formula  symmetry  method  result
HfW3Fe8  P3m1  DFT (r2SCAN)  Hf 5d PDOS at E_F (states/eV/Hf atom) 0.86; W 5d PDOS at E_F (states/eV/W atom) 1.28; Fe 3d PDOS at E_F (states/eV/Fe atom) 0.57
Ca2Pd2Cu  #71  DFT (r2SCAN)  Ca 3d PDOS at E_F (states/eV/Ca atom) 0.22; Pd 4d PDOS at E_F (states/eV/Pd atom) 0.11; Cu 3d PDOS at E_F (states/eV/Cu atom) 0.091
LiBa2OsO6  #225  DFT (r2SCAN)  Ba 5d PDOS at E_F (states/eV/Ba atom) 0.094; Os 5d PDOS at E_F (states/eV/Os atom) 1.63; O 2p PDOS at E_F (states/eV/O atom) 0.29
Sr3Ni3Ga8  #71  DFT (r2SCAN)  Sr 4d PDOS at E_F (states/eV/Sr atom) 0.23; Ni 3d PDOS at E_F (states/eV/Ni atom) 0.34; Ga 4s PDOS at E_F (states/eV/Ga atom) 0.025; Ga 4p PDOS at E_F (states/eV/Ga atom) 0.23
RuRhAl2  #225  DFT (r2SCAN)  Ru 4d PDOS at E_F (states/eV/Ru atom) 0.45; Rh 4d PDOS at E_F (states/eV/Rh atom) 0.20; Al 3p PDOS at E_F (states/eV/Al atom) 0.12
Li4Cu3AcF12  #204  r2SCAN+U  Cu 3d PDOS at E_F (states/eV/Cu atom) 4.05; Ac 6d PDOS at E_F (states/eV/Ac atom) 0.062; Ac 5f PDOS at E_F (states/eV/Ac atom) 0.009; F 2p PDOS at E_F (states/eV/F atom) 0.23
Zr2WPt  #123  DFT (r2SCAN)  Zr 4d PDOS at E_F (states/eV/Zr atom) 0.46; W 5d PDOS at E_F (states/eV/W atom) 0.96; Pt 5d PDOS at E_F (states/eV/Pt atom) 0.18
MnRuRh6  P4/mmm  DFT (r2SCAN)  Mn 3d PDOS at E_F (states/eV/Mn atom) 0.37; Ru 4d PDOS at E_F (states/eV/Ru atom) 1.43; Rh 4d PDOS at E_F (states/eV/Rh atom) 0.82
FePt2Cu  R-3m  DFT (r2SCAN)  Fe 3d PDOS at E_F (states/eV/Fe atom) 0.70; Pt 5d PDOS at E_F (states/eV/Pt atom) 0.49; Cu 3d PDOS at E_F (states/eV/Cu atom) 0.10
CoZnAs  P4/nmm  DFT (r2SCAN)  Co 3d PDOS at E_F (states/eV/Co atom) 0.65; Zn 3d PDOS at E_F (states/eV/Zn atom) 0.011; As 4s PDOS at E_F (states/eV/As atom) 0.022; As 4p PDOS at E_F (states/eV/As atom) 0.27
Na2Cu2MnTe4  C2/m  DFT (r2SCAN)  Cu 3d PDOS at E_F (states/eV/Cu atom) 0.30; Mn 3d PDOS at E_F (states/eV/Mn atom) 0.25; Te 5s PDOS at E_F (states/eV/Te atom) 0.008; Te 5p PDOS at E_F (states/eV/Te atom) 0.73
Tl2Np2PuS6  #12  r2SCAN+rVV10  Tl 6s PDOS at E_F (states/eV/Tl atom) 0.002; Tl 6p PDOS at E_F (states/eV/Tl atom) 0.012; Np 6d PDOS at E_F (states/eV/Np atom) 0.057; Np 5f PDOS at E_F (states/eV/Np atom) 0.57; Pu 6d PDOS at E_F (states/eV/Pu atom) 0.037; Pu 5f PDOS at E_F (states/eV/Pu atom) 0.91
ScHf4Rh5  P4/mmm  DFT (r2SCAN)  Sc 3d PDOS at E_F (states/eV/Sc atom) 0.58; Hf 5d PDOS at E_F (states/eV/Hf atom) 0.74; Rh 4d PDOS at E_F (states/eV/Rh atom) 0.69
Zr6CrBi2  #189  DFT (r2SCAN)  Zr 4d PDOS at E_F (states/eV/Zr atom) 0.80; Cr 3d PDOS at E_F (states/eV/Cr atom) 0.60; Bi 6s PDOS at E_F (states/eV/Bi atom) 0.004; Bi 6p PDOS at E_F (states/eV/Bi atom) 0.077
PdPtCuAl  #47  DFT (r2SCAN)  Pd 4d PDOS at E_F (states/eV/Pd atom) 0.088; Pt 5d PDOS at E_F (states/eV/Pt atom) 0.11; Cu 3d PDOS at E_F (states/eV/Cu atom) 0.067; Al 3p PDOS at E_F (states/eV/Al atom) 0.17
V2RuIr5  #38  DFT (r2SCAN)  V 3d PDOS at E_F (states/eV/V atom) 0.37; Ru 4d PDOS at E_F (states/eV/Ru atom) 0.65; Ir 5d PDOS at E_F (states/eV/Ir atom) 0.39
Ti3GeN  #63  DFT (r2SCAN)  Ti 3d PDOS at E_F (states/eV/Ti atom) 0.70; Ge 4s PDOS at E_F (states/eV/Ge atom) 0.008; Ge 4p PDOS at E_F (states/eV/Ge atom) 0.13; N 2p PDOS at E_F (states/eV/N atom) 0.034
CaCo2Zn9  #141  DFT (r2SCAN)  Ca 3d PDOS at E_F (states/eV/Ca atom) 0.49; Co 3d PDOS at E_F (states/eV/Co atom) 0.95; Zn 3d PDOS at E_F (states/eV/Zn atom) 0.009
Sr3PdSn3Ge2  P-62m  DFT (r2SCAN)  Sr 4d PDOS at E_F (states/eV/Sr atom) 0.21; Pd 4d PDOS at E_F (states/eV/Pd atom) 0.33; Sn 5s PDOS at E_F (states/eV/Sn atom) 0.10; Sn 5p PDOS at E_F (states/eV/Sn atom) 0.33; Ge 4s PDOS at E_F (states/eV/Ge atom) 0.055; Ge 4p PDOS at E_F (states/eV/Ge atom) 0.33
ScHf2Co  #62  DFT (r2SCAN)  Sc 3d PDOS at E_F (states/eV/Sc atom) 0.66; Hf 5d PDOS at E_F (states/eV/Hf atom) 0.82; Co 3d PDOS at E_F (states/eV/Co atom) 0.51
VCo2Pt3  #65  DFT (r2SCAN)  V 3d PDOS at E_F (states/eV/V atom) 1.10; Co 3d PDOS at E_F (states/eV/Co atom) 0.88; Pt 5d PDOS at E_F (states/eV/Pt atom) 0.28
Ca6As2ON  P4/mmm  DFT (r2SCAN)  Ca 3d PDOS at E_F (states/eV/Ca atom) 0.36; As 4s PDOS at E_F (states/eV/As atom) 0.035; As 4p PDOS at E_F (states/eV/As atom) 0.033; O 2p PDOS at E_F (states/eV/O atom) 0.004; N 2p PDOS at E_F (states/eV/N atom) 0.007
BaPdPtSn  #160  DFT (r2SCAN)  Ba 5d PDOS at E_F (states/eV/Ba atom) 0.41; Pd 4d PDOS at E_F (states/eV/Pd atom) 0.27; Pt 5d PDOS at E_F (states/eV/Pt atom) 0.35; Sn 5s PDOS at E_F (states/eV/Sn atom) 0.040; Sn 5p PDOS at E_F (states/eV/Sn atom) 0.81
PdSc6Se3S2  #12  DFT (r2SCAN)  Pd 4d PDOS at E_F (states/eV/Pd atom) 0.095; Sc 3d PDOS at E_F (states/eV/Sc atom) 0.81; Se 4p PDOS at E_F (states/eV/Se atom) 0.072; S 3p PDOS at E_F (states/eV/S atom) 0.039